First-principles data

With r²SCAN, we obtain for Pd3BiTe (P2/m) a nearest neighbours (Pd–Te) of 2.72 Å and a nearest neighbours (Pd–Bi) of 2.74 Å.
Calculations on La5YAg4 (P4/mmm) with SevenNet-0 (machine-learned potential) yield a shear modulus (Hill average) of 6.94 GPa, a Young's modulus (Hill average) of 19.78 GPa, an elastic constant C11 of 52.27 GPa, an elastic constant C12 of 38.91 GPa, an elastic constant C13 of 39.79 GPa and an elastic constant C33 of 58.45 GPa.
Calculations on Eu4Re6O19 (I23) with r²SCAN yield a sizes of spin moments (with spin-orbit coupling, Eu) of 6.31 μB and a net spin moment (with spin-orbit coupling) of 25.70 μB per formula unit.
Calculations on K2HgReCl8 (P2/m) with r2SCAN+rVV10 yield an electron density of states mass of 3.1 m_e, an effective density of conduction states at 300 K of 1.3e+20 per cm³, a distance to the next conduction band of its spin of 0.29 eV, a hole mass of 18 m_e, a hole density of states mass of 11 m_e and an effective density of valence states at 300 K of 8.6e+20 per cm³.
With r²SCAN, we obtain for BaMg3Cu (Pm-3m) a states at the Fermi level per eV per atom of its element (Ba 5d) of 0.71 and a states at the Fermi level per eV per atom of its element (Cu 3d) of 0.039.
With r²SCAN, we obtain for Cs2NaCoH6 (P-3m1) an electron mass (in the ab plane) of 1.1 m_e and an electron mass (along c) of 1.2 m_e.
With r²SCAN, we obtain for ordered In0.125Ga0.75Al0.125 (P4/mmm) a states at the Fermi level per eV per atom of its element (In 5s) of 0.10, a states at the Fermi level per eV per atom of its element (In 5p) of 0.23, a states at the Fermi level per eV per atom of its element (Ga 4s) of 0.11, a states at the Fermi level per eV per atom of its element (Ga 4p) of 0.25 and a states at the Fermi level per eV per atom of its element (Al 3p) of 0.19.
With r2SCAN+U, we obtain for a disordered solid solution of Lu0.25Y0.75VO3 (Pnma) a mixing energy of 1.8 meV/atom, an interaction parameter of 0.049 eV per shared site, a net spin moment of 0.40 μB/atom, a density of 6.21 g/cm³ and a volume above Vegard's law of 0.0 %.
With HSE06, we obtain for Ge_Sb in PtSiSb (Pbca) a transition level above valence band (0/-1) of 0.00 eV and a transition level below conduction band (0/-1) of 0.38 eV.
Calculations on Zr6FeCu (I4/mmm) with r²SCAN yield a net moment of 0.00 μB per atom.
Calculations on conduction electrons in lanthanum ammonium sulfate (NH4La(SO4)2) (P21/m) with HSE06 + spin-orbit coupling yield a Seebeck coefficient at 600 K (doping 1e+18 per cm³) of -750 μV/K and a Seebeck coefficient at 600 K (doping 1e+19 per cm³) of -552 μV/K.
With r2SCAN+rVV10, we obtain for NaReH2Cl8 (P-1) a mean spins with what they induce (Re) of 2 μB.
With r2SCAN+U, we obtain for pyroxene NaGe2VO6 a bulk over shear modulus of 1.84, a longitudinal sound speed of 6.12 km/s, a transverse sound speed of 3.44 km/s, a mean sound speed of 3.83 km/s, a Debye temperature of 503 K and a minimum lattice thermal conductivity of 1.4 W/(m K).
Calculations on cubic Al (100)/monoclinic Y2Si2O7 (110) with r2SCAN+rVV10 (remark: this method failed a lab check: work of separation) yield a work of separation of 0.826 J/m².
With r2SCAN+rVV10, we obtain for GaSe (0001) [P63/mmc]/rhombohedral MoS2 (0001) a work of separation of 0.26 J/m², a shortest distance across of 3.54 Å and an interface dipole of -0.07 eV.
Calculations on Tl2HfBr4Cl2 (C2/m) with r2SCAN+rVV10 yield an energy of formation of -1.52 eV per atom.